Simulation summary

RbBeF<sub>3</sub> in P2<sub>1</sub>2<sub>1</sub>2<sub>1</sub>, (001)-oriented surface, 18.8 Å thin film by r2SCAN+D3(BJ) -> surface electron affinity (EA) 0.34 eV
Ag2ZnAlF7 in Imma, (011) surface, ending in F over F and 2 F, from the bulk band edges by r²SCAN -> surface electron affinity (EA) 5.56 eV
Sn<sub>2</sub>NiF<sub>6</sub>, sheet by LDA+U -> electron affinity (EA) 4.21 eV
monazite LaPO<sub>4</sub>, (001)-oriented surface, O termination above 2 O, from the bulk band edges by HSE -> surface electron affinity (EA) 1.03 eV